First-principles data

compound, symmetry, case, method, E_ZPE (r2SCAN) [meV atom⁻¹], r²SCAN-calculated S_vib at 298 K [J/(mol K)], r2SCAN Cu-projected mean phonon frequency ⟨ω⟩ [cm^-1], mean force constant of Cu (r2SCAN) [N/m]
Cu2ZnSiO4, C222, element: Cu, "r²SCAN, harmonic", 73.3, 173.6, 162, 176